r²SCAN run on Nb2NiPd9 [P4/mmm, #123] finished: states at the Fermi level per eV per atom of its element (Nb 4d) = 0.49, states at the Fermi level per eV per atom of its element (Ni 3d) = 1.95, states at the Fermi level per eV per atom of its element (Pd 4d) = 0.11
r²SCAN run on Ni6Zn5Si [Immm] finished: states at the Fermi level per eV per atom of its element (Ni 3d) = 0.44, states at the Fermi level per eV per atom of its element (Zn 3d) = 0.009, states at the Fermi level per eV per atom of its element (Si 3p) = 0.38